cubic titanium hydride; PET-MAD-S 1.6 (machine-learned potential); unit-cell volume: 86.66 Å³; number of atoms in the cell: 12; volume per atom: 7.222 Å³
hexagonal Ni5Mo (P-62m); OFR2; conventional cell volume: 66.57 Å³; number of formula units Z: 1
rhombohedral Sc2CSe (R-3m); DFT (r2SCAN); unit cell volume (hexagonal axes): 196.0 Å³; number of formula units Z: 3
monoclinic PbK2SiTe4 (C2/m); MACE-MPA-0 (machine-learned potential); unit cell volume (Z = 2): 544.8 Å³; volume per atom: 34.05 Å³
orthorhombic NiPt2Ge2 (Amm2); DFT-PBEsol; unit cell volume (Z = 4): 304.6 Å³; volume per atom: 15.23 Å³
rocksalt ytterbium monoselenide (Fm-3m); revTPSS; volume of the unit cell (8 atoms): 190.8 Å³; volume per atom: 23.85 Å³
monoclinic VTiHf2O8 (P2/m); DFT-PBE; unit cell volume (12 atoms): 138.4 Å³; volume per atom: 11.53 Å³
triclinic NbTe2Br6 (P-1); r2SCAN+rVV10; unit cell volume: 586.1 Å³; number of formula units Z: 2; volume per atom: 32.56 Å³
Hf4MnPd3 (P4/mmm); PET-OMat-S (machine-learned potential); unit cell volume (8 atoms): 141.1 Å³
suredaite (SnPbS3); PET-OMat-S (machine-learned potential); unit-cell volume: 503.8 Å³; number of atoms in the cell: 20
In4AsN2P (Cm); DFT (r2SCAN); volume of the conventional unit cell (16 atoms): 331.8 Å³
NiCuAl2 (P4/mmm); DFT (r2SCAN); unit cell volume (Z = 1): 49.08 Å³